First-principles data

Calculations on neutral V_Ir in orthorhombic Ga2In2IrSr [Pmma, No. 51] (24-atom simulation cell) with HSE06 hybrid DFT yield a density of states within about 0.4 eV of the Fermi level of 0.242 states/eV per atom.

With DFT-LDA, we obtain for Co substituting for Fe (site 4 of 5) in MnFe5Ni [R3m] (20% Co) (remark: doubtful) a density of states within about 0.4 eV of the Fermi level of 1.547 states/eV per atom, a spin polarisation near the Fermi level of -22.64 %, a net spin moment of the cell of 9.321 μB and a largest spin moment on one atom of 2.420 μB.

With GGA-PBEsol, we obtain for rock-salt VC [Fm-3m] a density of states within about 0.4 eV of the Fermi level of 0.545 states/eV per atom.

With GGA-PBEsol, we obtain for orthorhombic Cu3Ni2Pt9W2 [Fmm2, No. 42] a density of states within about 0.4 eV of the Fermi level of 0.788 states/eV per atom and an energy of mixing from WPt6Ni and WCu6Ni in the P4/mmm structure of -59.64 meV/atom.

With GGA-PBEsol, we obtain for neutral Te_Ge in monoclinic Ag2GeTe3 [Cm, No. 8] (30-atom simulation cell) a density of states within about 0.4 eV of the Fermi level of 0.224 states/eV per atom.

With r2SCAN meta-GGA, we obtain for a neutral La vacancy in LaAu2Ge2 [I4/mmm] (25-atom cell) a density of states within about 0.4 eV of the Fermi level of 0.323 states/eV per atom.

With rSCAN, we obtain for orthorhombic B4VW [Pmmm, No. 47] (1/1 SL) a density of states within about 0.4 eV of the Fermi level of 0.439 states/eV per atom.

Calculations on LaRuFeSi2 [I-4m2] with rSCAN yield a density of states within about 0.4 eV of the Fermi level of 0.609 states/eV per atom.

With HSE06 hybrid DFT, we obtain for Ga substituting for Co (site 1 of 2) in Ta2Ru3Co3 [Pmm2] (1 in 12) a density of states within about 0.4 eV of the Fermi level of 0.603 states/eV per atom.

Calculations on CePt2Zn3 [P6/mmm] with PBEsol+SOC yield a density of states within about 0.4 eV of the Fermi level of 1.586 states/eV per atom, a largest spin moment on one atom of 0.232 μB and a largest orbital moment on one atom, in size of 0.117 μB.

With HSE06 hybrid DFT, we obtain for a neutral Ta vacancy in Ti4TaGe3 [I4/mcm] (32-atom cell) a density of states within about 0.4 eV of the Fermi level of 0.493 states/eV per atom.

With r2SCAN+D3(BJ), we obtain for trigonal Pt5SSe4Te5 [P3m1, No. 156] (ε_biax = -0.5% in the (0001) plane) a density of states within about 0.4 eV of the Fermi level of 0.344 states/eV per atom, an energy relative to the unstrained cell of 0.628 meV/atom and a mean in-plane stress, positive in tension of -0.892 GPa.

Calculations on rhombohedral AgPdPt2Sc4 [R-3m, No. 166] with HSE06 hybrid DFT yield a density of states within about 0.4 eV of the Fermi level of 0.497 states/eV per atom.

With HSE06 hybrid DFT, we obtain for neutral V_Sc in cubic AgAuScY [F-43m, No. 216] (32-atom simulation cell) a density of states within about 0.4 eV of the Fermi level of 0.560 states/eV per atom.

With vdW-DF2, we obtain for orthorhombic Ir3Mo [Cmcm, No. 63] a density of states within about 0.4 eV of the Fermi level of 0.652 states/eV per atom.

Calculations on WAl5 [R-3c] with HISS yield a density of states within about 0.4 eV of the Fermi level of 0.220 states/eV per atom.

Calculations on Ta4Se5S3 [Cm] with SCAN+rVV10 yield a density of states within about 0.4 eV of the Fermi level of 0.443 states/eV per atom and an energy of mixing from TaSe2 and TaS2 in the R-3m structure of -0.083 meV/atom.

With r2SCAN meta-GGA, we obtain for neutral Ta_Fe in tetragonal FeTa6V [I4/mmm, No. 139] (32-atom simulation cell) a density of states within about 0.4 eV of the Fermi level of 1.069 states/eV per atom.

Calculations on monoclinic Bi2InTlZn2 [Cm, No. 8] with HSE06 hybrid DFT yield a density of states within about 0.4 eV of the Fermi level of 0.347 states/eV per atom.

With optB86b-vdW, we obtain for C15 TiCo2 [Fd-3m] a density of states within about 0.4 eV of the Fermi level of 1.420 states/eV per atom.

With r2SCAN meta-GGA, we obtain for a neutral La vacancy in SrMgLaIn [F-43m] (32-atom cell) (remark: doubtful) a density of states within about 0.4 eV of the Fermi level of 0.586 states/eV per atom.

With GGA-PBEsol, we obtain for Nb_V in L12 Pd3V (1 in every 8 substituted) a density of states within about 0.4 eV of the Fermi level of 0.942 states/eV per atom, a spin polarisation near the Fermi level of 78.55 %, a net spin moment of the cell of 9.486 μB and a largest spin moment on one atom of 1.470 μB.

With r2SCAN meta-GGA, we obtain for δ-MoN [P6_3mc, No. 186] (P = 5 GPa) a density of states within about 0.4 eV of the Fermi level of 0.363 states/eV per atom.

With DFT-LDA, we obtain for neutral V_Al in monoclinic AlInPSb [P2_1/m, No. 11] (32-atom simulation cell) a density of states within about 0.4 eV of the Fermi level of 0.376 states/eV per atom.

Calculations on MoPt2-type Ni2V with DFT-LDA yield a density of states within about 0.4 eV of the Fermi level of 0.872 states/eV per atom.

With DFT-LDA, we obtain for K_Li in cubic CdF6LiRb2 [Fm-3m, No. 225] (1 in every 4 substituted) a density of states within about 0.4 eV of the Fermi level of 0.634 states/eV per atom.

With BEEF-vdW, we obtain for orthorhombic CGeSi2 [Pmn2_1, No. 31] a density of states within about 0.4 eV of the Fermi level of 0.082 states/eV per atom and an energy of mixing from CSi3 and CGe3 in the Pmmn structure of 20.77 meV/atom.

Calculations on neutral V_Fe (site 5 of 6) in monoclinic Fe13Ga9 [C2/m, No. 12] (44-atom simulation cell) with BEEF-vdW yield a density of states within about 0.4 eV of the Fermi level of 0.748 states/eV per atom, a spin polarisation near the Fermi level of -46.39 %, a net spin moment of the cell of 54.02 μB and a largest spin moment on one atom of 2.394 μB.

Calculations on monoclinic CrLi3Mo2O6 [C2/m, No. 12] with vdW-DF-C09 (remark: not the ground state) yield a density of states within about 0.4 eV of the Fermi level of 0.214 states/eV per atom, a spin polarisation near the Fermi level of -18.53 % and a largest spin moment on one atom of 1.826 μB.

With GGA-PBEsol, we obtain for monoclinic ordered BaSn0.75Ge2.25 [Cm, No. 8] a density of states within about 0.4 eV of the Fermi level of 0.428 states/eV per atom.

Calculations on rhombohedral Ag4AlMg3 [R-3m, No. 166] with r2SCAN-L yield a density of states within about 0.4 eV of the Fermi level of 0.263 states/eV per atom.

With GGA-PBEsol, we obtain for tetragonal Hg3NiTi8 [P4/mmm, No. 123] (cell parameters taken from Ti8NiZn3) a density of states within about 0.4 eV of the Fermi level of 0.936 states/eV per atom.